Computed values

When ZnSb2O4 (space group P42/mbc) is calculated with r²SCAN+D4, the unit cell volume is 428.1 Å³ and the number of atoms in the cell is 28.
When MgV4GaC2 (space group P-6m2) is calculated with PET-OMAD-S (machine-learned potential), the unit cell volume is 97.58 Å³ and the number of formula units Z is 1.
When trigonal Ag1 B2 C2 Li1 (space group P-3m1, no. 164) is calculated with MACE-MPA-0 (machine-learned potential), the unit cell volume (6 atoms) is 54.76 Å³ and the volume per atom is 9.126 Å³.
We ran r²SCAN+D3(BJ) on rhombohedral CH<sub>6</sub>F<sub>6</sub>N<sub>3</sub>P (space group R-3m, no. 166) and found that its unit cell volume (hexagonal axes) is 919.6 Å³, its number of formula units Z is 6 and its volume per atom is 9.016 Å³.
When trigonal C1 N5 Nb6 (space group P-31m, no. 162) is calculated with DFT-HSE06, the unit cell volume (12 atoms) is 126.2 Å³.
We ran r²SCAN+U on MoO3 (space group Pmc21) and found that its unit cell volume (Z = 8) is 434.2 Å³.
We ran DFT-PBEsol on triclinic Cu1 Li1 Mg1 S1 Si1 Te3 (space group P1, no. 1) and found that its unit cell volume (8 atoms) is 205.4 Å³.
We ran DFT-r2SCAN on rhombohedral Bi1 Na1 Se2 (space group R3m, no. 160) and found that its unit cell volume (hexagonal axes, Z = 3) is 329.5 Å³ and its volume per atom is 27.46 Å³.